Computed values

VTaO4 (space group C2/m) by r²SCAN+U -> highest spin moment in any atom-centred sphere 1.47 μ_B
Zr10Al6O (space group P-31m), (10-11) surface, ending in half a plane of Zr2O over Al by r2SCAN meta-GGA -> vacuum work function 3.4 eV
Bi2RuCa6 (100) (space group P21/c) by r2SCAN meta-GGA -> vacuum work function 2.5 eV
ZnCaO2 (space group P4/mmm) by DFT (PBEsol) -> wavenumber of the lowest-lying optical phonon at the Brillouin zone centre (negative if imaginary) -305.5 cm-1
C5H4O3 (space group P21/c), at p = 4 GPa by HSE06+D3 -> computed direct band gap 4.439 eV, directionally averaged hole effective mass (harmonic mean) 3.627 mₑ
SnCo2Sc (space group Fm-3m) by r²SCAN+SOC -> Co orbital magnetic moment (spin quantization axis along c) 0.046 μ_B, m_orb(Co) for M ∥ a 0.053 μ_B
C11H24BrNO2 (space group P-1) by r²SCAN+rVV10 -> energy above the hull (EAH) 102 meV/atom, E_coh per atom 4.21 eV atom⁻¹, mass per unit volume 1.42 g/cm³
MnZnMgF6 (10-11) (space group P-31c), terminated by F over Zn and F and, on the other side, terminated by F over F, Mn and Zn by r²SCAN+U -> surface energy averaged over both terminations 0.71 J/m², occupied surface-state energy referenced to the valence band top 0.33 eV, tensile surface stress averaged over both faces and all in-plane directions 0.1 N/m
SnO2 (space group Pbca) by SevenNet-0 (machine-learned potential) -> B0 149 GPa [measured: SnO2 (P42/mnm): bulk modulus 205 GPa]
Cs (space group Fm-3m) by r2SCAN meta-GGA -> mass per unit volume 1.77 g/cm³ [measured: Cs (bcc, Im-3m): density 1.873 g/cm³ (293 K)]
ZrLiSbS4 (space group Imma) by HSE06 hybrid DFT -> computed min. direct gap 1.05 eV, computed band gap including spin-orbit coupling 0.97 eV, computed Eg^dir (with SOC) 1.05 eV
AgAsSeO6 (space group P312) by r2SCAN meta-GGA -> mean Ag Bader volume 18.8 Å3, mean As Bader volume 6.0 Å3, mean Se Bader volume 6.5 Å3, mean O Bader volume 12.8 Å3
Zn4La (110) (space group Cmcm), terminated by Zn over 2 Zn by r2SCAN meta-GGA -> surface energy per unit area 1.1 J/m²
MnBaH2Cl8 (space group C2/m) by HSE06 hybrid DFT -> computed Eg 2.1 eV
C6H9N5Pd (space group P-1), at 8 GPa by DFT-LDA (remark: doubtful) -> me* 3.83 mₑ
amorphous Hf67Al18La15 oxide by r2SCAN meta-GGA (remark: a learned potential made the glass) -> zero-frequency dielectric constant 17.637